formula; space group; system; functional; remark; result
alpha-BeCl2; Ibam, orthorhombic; -; rev-vdW-DF2; without LO-TO splitting; top optical phonon 677 cm-1
anti-CdCl2-type Cs2O; R-3m; Sr on Cs's site, in the growth that favours it most; r2SCAN+rVV10 with HSE06 band edges; -; formation energy with Fermi level in mid gap 0.31 eV
monoclinic Zr-Mn-Al compound Zr3Mn8Al; Cm, monoclinic; -; DFT-r2SCAN; -; net moment 0.01 μB/atom
rhombohedral thallium scandium protactinium sulfide (Tl3Sc3PaS8); R-3m, rhombohedral; -; r2SCAN+rVV10; may be too low, without LO-TO splitting; highest phonon frequency 341 cm-1